We ran r2SCAN meta-GGA on InLa2Si3Zn4 (space group P-4m2) and found that its ρλ figure of merit along the worst transport axis is 37.6 ×10⁻¹⁶ Ω m².

We ran r2SCAN+rVV10 on Ag2GeRb2S4 (space group C2/c) and found that its ∂Eg/∂p is 20.8 meV/GPa, its computed change in band gap per unit volumetric strain is -0.50 eV and its B is 24.1 GPa.